Simulation summary

r2SCAN with the coupling to phonons run on Ba2Pd7 in R-3m finished: Sommerfeld coefficient γ in r2SCAN, with any correction for spin-orbit coupling = 21.14 mJ/(mol K²)
r²SCAN run on Rh₃Ir₇ in C2/m finished: permittivity at 633 nm (ε1) = -27, permittivity at 633 nm (ε2) = 39
MACE-MPA-0 (machine-learned potential) run on CaCuAs in I4₁md finished: bulk modulus = 64 GPa
r²SCAN run on La11Pd4Ge6 in C2/m finished: mean Bader basin volume (La) = 26.0 Å³, mean Bader basin volume (Pd) = 23.5 Å³, mean Bader basin volume (Ge) = 33.7 Å³
HSE run on BeGeSb₂ in I4̄2d finished: theoretical band gap = 0.5 eV
optB88-vdW run on U₂CrN₃ in Immm, substitutional sulfur impurity at the nitrogen site (S_N) (next to 2 Cr), 16.7% S-doped finished: density of states within about 0.4 eV of the Fermi level = 1.408 states/eV per atom, spin polarisation near the Fermi level = 33.61 %, net spin moment of the cell = 4.349 μB, largest spin moment on one atom = 1.264 μB
r2SCAN+U run on NaIn₂VF₆ in R3̄m finished: energy above hull = 50 meV/atom, density = 4.57 g/cm³
r²SCAN run on Ge₃O₄ in P4₂/mbc, at a temperature of 300 K finished: lattice thermal conductivity within one 100 nm grain (a) = 4.0 W/(m K), lattice thermal conductivity within one 100 nm grain (b) = 4.0 W/(m K), lattice thermal conductivity within one 100 nm grain (c) = 8.1 W/(m K)
r²SCAN run on CaRh₆Si₃As in P6̄m2 finished: nearest neighbours (Rh–Si) = 2.41 Å, nearest neighbours (Rh–As) = 2.45 Å, nearest neighbours (Ca–Rh) = 3.04 Å
GGA-PBEsol run on YTiNb₂Ge₂ in P4mm finished: lowest optical phonon at the zone centre (negative if imaginary) = 114.2 cm⁻¹
r²SCAN run on TiAu₄ in Immm finished: magnetisation = 0.11 T, spin polarisation at Fermi level = 34 %
r2SCAN+U run on KCuCrF₆ in P2₁/c finished: elastic constant (C46) = -0.2 GPa
r²SCAN run on Ca₂Pd₄Ge₃Bi in P4̄m2 finished: plasma frequency = 4.88 eV, rms Fermi velocity = 6.70 ×10⁵ m/s, resistivity times mean free path = 14.3 ×10⁻¹⁶ Ω m², lowest plasma frequency = 1.99 eV, highest plasma frequency = 5.81 eV, resistivity times mean free path along best axis = 10.1 ×10⁻¹⁶ Ω m²
r²SCAN run on MnFeB₂ in Pmc2₁ finished: site moments (Mn) = 2.45 μB, site moments (Fe) = 2.05 μB
r2SCAN+rVV10 run on K₂In₂SnSe₆ in C2/m finished: electrons per atom (filled shells, K 3p) = 6.0, band centre from the valence band top (filled shells, K 3p) = -13.49 eV, electrons per atom (filled shells, In 5s) = 1.0, band centre from the valence band top (filled shells, In 5s) = -5.38 eV, electrons per atom (filled shells, In 5p) = 1.6, electrons per atom (filled shells, Sn 5s) = 1.2
r²SCAN run on Ba₂Rh₂In in Immm finished: colour CIELAB (L*) = 75, colour CIELAB (a*) = 1, colour CIELAB (b*) = -3, colour CIELAB (C*) = 4